Task: estimate the WC result for CoPd2In2 (#156) (remark: another spin order may be lower).
Answer: magnetic moment per formula unit 1.31 μB

Task: estimate the r2SCAN+D4 result for CuGe16F31 (P1).
Answer: total spin moment 0.00 μB per formula unit

Task: estimate the r2SCAN+rVV10 result for LiMnP (#70).
Answer: magnetic moment per formula unit 0.00 μB

Q: What does DFT-r2SCAN give for AlTiN (#160) (remark: the magnetic order is undecided)?
A: The total magnetic moment is 0.15 μB per formula unit.

Q: What does DFT-r2SCAN give for ErAu4 (I4/m) (remark: 4f moments left out)?
A: The magnetic moment per formula unit is 0.00 μB.

Q: What does DFT-r2SCAN give for RbLa2F7 (#194)?
A: The net moment m per formula unit is 0.00 μ_B.

Task: estimate the DFT-HSE06 result for Ra4In6O13 (#45).
Answer: magnetic moment per formula unit 0.00 μB

Q: What does DFT-PBE give for LaZnSi (#109)?
A: The net magnetic moment is 0.00 μB/formula unit.

Task: estimate the DFT-r2SCAN result for V2Ni21B6 (#225).
Answer: total magnetic moment per formula unit 0.01 μB

Task: estimate the DFT-r2SCAN result for Cr2CoRh (#139).
Answer: net magnetic moment 0.00 μB/formula unit

Task: estimate the revTPSS result for Sc4PtAu3 (Im-3m).
Answer: total magnetic moment 0.00 μB per formula unit

Q: What does DFT-PBEsol give for TiMoAl6 (#123)?
A: The total spin moment per formula unit is 0.00 μB.

Task: estimate the DFT-r2SCAN result for MnPtS2 (#166) (remark: doubtful: it relaxed to a cell whose proportions differ from the given one's by over 8%; another spin order may be lower).
Answer: total spin moment 3.26 μB per formula unit

Q: What does DFT-r2SCAN give for Zr4Nb4Ni (#36)?
A: The total magnetic moment is 0.00 μB per formula unit.

Q: What does DFT-r2SCAN give for Cu2BeSiS4 (#82)?
A: The total magnetic moment is 0.00 μB/formula unit.

Q: What does r2SCAN+U give for KFe4Pa3O12 (Amm2)?
A: The magnetic moment is 0.00 μB/formula unit.

Q: What does r2SCAN+rVV10 give for HfSe2Br2 (#12)?
A: The magnetic moment per formula unit is 0.00 μB.

Q: What does AM05 give for CoNiSi2 (#25)?
A: The magnetic moment is 0.27 μB/formula unit.

Task: estimate the HSE03 result for V4CuTe8 (F-43m).
Answer: total magnetic moment 7.00 μB per formula unit

Q: What does r2SCAN+rVV10 give for Ge2SiSe6 (Ibam)?
A: The magnetic moment is 0.00 μB/formula unit.

Task: estimate the DFT-r2SCAN result for Sr3La5Mn4Ta4O24 (#1).
Answer: total spin moment 9.00 μB per formula unit

Task: estimate the DFT-r2SCAN result for Ag2GaBTe4 (I-4).
Answer: total magnetic moment 0.00 μB per formula unit

Task: estimate the r2SCANh result for CsCdAlP2 (#66).
Answer: magnetic moment 0.00 μB per formula unit

Task: estimate the DFT-r2SCAN result for TaAl2Si (#139).
Answer: total spin moment 0.00 μB per formula unit